DFT results

Within PET-OMAD-S+D3(BJ) (machine-learned potential), Cd3Se2Te (Cmc21) is found to have a volume of the conventional unit cell of 696.8 Å³ and a number of formula units Z of 4.
CsPSSe<sub>2</sub> (#71) was studied in hybrid DFT (HSE06), where its unit cell volume equals 718.1 Å³ and its number of formula units Z equals 4.
Within DFT (r2SCAN), Ba<sub>2</sub>Ga<sub>7</sub>Sn (#115) is found to have a unit cell volume of 235.8 Å³ and a number of formula units Z of 1.
Within DFT (r2SCAN), Ta<sub>3</sub>VMo<sub>2</sub>Os<sub>2</sub> (#160) is found to have a unit cell volume (hexagonal axes, Z = 3) of 376.1 Å³.